Computed values

Within GGA-PBEsol, InBP2 (space group P3m1) is found to have a unit cell volume of 70.86 Å³ and a number of atoms in the cell of 4.
Within r²SCAN, MnNi4Cu (space group P2_1/m) is found to have a unit cell volume (12 atoms) of 133.7 Å³.